Mg6Zn2Ga (Immm) by r²SCAN => permittivity at 633 nm (ε1) -32, permittivity at 633 nm (ε2) 21
ZnGa4 (P4/mmm) by r²SCAN => permittivity at 633 nm (ε1) -40, permittivity at 633 nm (ε2) 30
La2Pd2Au (P4/mbm) by r²SCAN => permittivity at 633 nm (ε1) -2.9, permittivity at 633 nm (ε2) 12
Ta2NbMo2 (C2/m) by r²SCAN => permittivity at 633 nm (ε1) -1.7, permittivity at 633 nm (ε2) 23